crystal, space group, functional, result
orthorhombic Ru₃AlSi₂, #51, r²SCAN, cell volume (Z = 2) 151.6 Å³
hexagonal HfSiC₂, #186, GGA-PBEsol, cell volume 103.8 Å³; number of atoms in the cell 8
trigonal SnGeSiO₆, #149, r²SCAN, unit cell volume (9 atoms) 86.40 Å³
hexagonal Fe₆SiSn₂, #189, GGA-PBEsol, volume of the conventional unit cell 120.9 Å³; number of formula units Z 1; volume per atom 13.43 Å³
trigonal GeSi₃, #164, SG4, cell volume V 163.3 Å³; number of formula units Z 2
Sn5Si3, P-43m, GFN1-xTB (tight binding), volume of the conventional unit cell 231.4 Å³; number of formula units Z 1; volume per atom 28.93 Å³
cubic ScRhS, #216, HSE, conventional cell volume 203.1 Å³; number of atoms in the cell 12
rhombohedral LiSr₃IrO₆, #167, CHGNet 0.3.0 (machine-learned potential), unit-cell volume (hexagonal axes) 923.1 Å³; number of formula units Z 6